DFT results

Crystal & Space group & Method & Result \\
\hline
rhombohedral Sc$_4$Au$_3$Ge & R$\bar{3}$m & r2SCAN meta-GGA & field gradient's asymmetry (Ge) 0.00 \\
HfMoIr6 & P4/mmm & r2SCAN meta-GGA & field gradient's asymmetry (Hf) 0.00; field gradient Vzz (Mo) 1.05 ×10²¹ V/m²; field gradient's asymmetry (Mo) 0.00 \\
tetragonal NbIr$_5$Al$_4$ & P4/mmm & r2SCAN meta-GGA & field gradient's asymmetry (Nb) 0.00 \\
hexagonal Nb$_4$InB$_2$As & P$\bar{6}$m2 & r2SCAN meta-GGA & field gradient's asymmetry (As) 0.00; quadrupole coupling size (As) 26.7 MHz; highest NQR line (As) 13.3 MHz \\
tetragonal MoFeNiPt & I$\bar{4}$m2 & r2SCAN meta-GGA & field gradient's asymmetry (Mo) 0.00; field gradient Vzz (Fe) 3.58 ×10²¹ V/m²; field gradient's asymmetry (Fe) 0.00 \\
CsLiTiCl6 & P312 & r2SCAN+rVV10 & field gradient's asymmetry (Ti) 0.00; quadrupole coupling size (Ti) 1.48 MHz; highest NQR line (Ti) 0.318 MHz; field gradient Vzz (Cl) 8.56 ×10²¹ V/m²; field gradient's asymmetry (Cl) 0.06; quadrupole coupling size (Cl) 16.9 MHz \\
Ni3CoS4 & P-43m & r2SCAN meta-GGA & field gradient's asymmetry (S) 0.00; quadrupole coupling size (S) 3.36 MHz; highest NQR line (S) 1.68 MHz \\
cubic dipotassium dodecahydrododecaborate (K$_2$B$_{12}$H$_{12}$) & Fm$\bar{3}$ & r2SCAN meta-GGA & field gradient's asymmetry (H) 0.06; quadrupole coupling size (H) 0.136 MHz; highest NQR line (H) 0.104 MHz \\